Compound; Space group; Theory; Sommerfeld coefficient [mJ/(mol K²)]
titanium copper silicide (Ti2Cu3Si); P63/mmc; PBEsol+DMFT; 33.870